crystal & symmetry & system & functional & remark & result \\
\hline
triclinic BeNaCl3 & P-1 & - & r2SCAN+rVV10 & - & electric field gradient V_zz at Na 0.65 ×10²¹ V/m²; EFG asymmetry parameter η at the Na site 0.70; Na quadrupolar coupling magnitude 1.62 MHz; max. NQR freq. (Na) 0.875 MHz; electric field gradient V_zz at Be -0.26 ×10²¹ V/m²; EFG asymmetry parameter η at the Be site 0.90 \\
tetragonal Ga2Pt9Sb & P4/mmm & - & DFT-r2SCAN & - & N_5d(E_F) of Pt in states/(eV·Pt atom) 0.57; N_4s(E_F) of Ga in states/(eV·Ga atom) 0.001; N_4p(E_F) of Ga in states/(eV·Ga atom) 0.023; N_5s(E_F) of Sb in states/(eV·Sb atom) 0.002; N_5p(E_F) of Sb in states/(eV·Sb atom) 0.071 \\
monoclinic V2In2O7 & Cm & - & r2SCAN+U and HSE06 & - & elastic tensor component C11 266 GPa; elastic tensor component C12 122 GPa; elastic tensor component C13 110 GPa; elastic tensor component C22 183 GPa; elastic tensor component C23 117 GPa; elastic tensor component C33 203 GPa \\
B2 calcium selenide & - & - & WC & - & electron effective mass 0.45 m₀ \\
tetragonal ZnPdCaSi2 & I-4m2 & - & DFT-r2SCAN & - & ε_1 at 633 nm 3.0; imaginary dielectric function ε_2(633 nm) 10 \\
tetragonal MoW4Nb3 & P4/mmm & neutral Nb vacancy (site 2 of 2), supercell size: 32 atoms & DFT-HSE06 & - & DOS within ~0.4 eV of E_F 0.509 states/eV per atom \\
hexagonal VFrI3 & P63/mmc & - & r2SCAN+U+rVV10 & - & electron effective mass 3.40 m₀ \\
NaBaBO3 & C2/m & holes & HSE06 with spin–orbit coupling & The holes are so heavy that they may hop rather than move in bands, which the calculation assumes & thermopower at 900 K for a doping level of 1e+18 cm⁻³ 840 μV K⁻¹; thermopower at 900 K for a doping level of 1e+19 cm⁻³ 642 μV K⁻¹; thermopower at 900 K for a doping level of 1e+20 cm⁻³ 444 μV K⁻¹; thermopower at 900 K for a doping level of 1e+21 cm⁻³ 247 μV K⁻¹ \\
tetragonal Ga3BaGe & I4mm & - & DFT-r2SCAN & - & number of 4s electrons per germanium atom in filled states 1.3; centroid of the occupied Ge 4s PDOS (E_F = 0) -8.89 eV; number of 4p electrons per germanium atom in filled states 3.0; centroid of the occupied Ge 4p PDOS (E_F = 0) -3.41 eV \\
monoclinic PuRb2Cs3O6 & C2/m & - & DFT-r2SCAN & - & effective mass m_n* for electrons 4° away from [101] 22 m₀; m_e* along b 29 m₀; effective mass m_n* for electrons 4° away from [10−1] 34 m₀ \\
cubic TaMnBa2S6 & Fm-3m & - & DFT-r2SCAN & - & density of states at the Fermi level 0.35 per eV per atom \\
rhombohedral FeC4O4·2H2O & R-3 & - & r2SCAN+U+rVV10 & - & saturation magnetic polarisation J_s 0.085 T \\
orthorhombic ZnMg3S4 & Pmn21 & - & DFT-HSE06 & - & calculated E_g 4.21 eV \\
tetragonal SnZr5Sb2 & I4/mcm & - & DFT-r2SCAN & - & ⟨q_Bader⟩(Zr) 0.97 e; ⟨q_Bader⟩(Sn) -1.45 e; ⟨q_Bader⟩(Sb) -1.71 e \\
BaZnAsF & P4/nmm & As vacancy & DFT-HSE06 & - & trap level E_t − E_v (2+/+) 0.01 eV; trap depth E_c − E_t (2+/+) 1.00 eV; trap level E_t − E_v (+/0) 0.99 eV; donor ionization energy (+/0) 0.01 eV \\
monoclinic Ti2PbO6 & C2/m & - & G₀W₀@r2SCAN & - & minimum direct G0W0 band gap (r2SCAN starting point) 2.65 eV; difference between the direct and fundamental band gaps (G0W0 from r2SCAN) 0.25 eV \\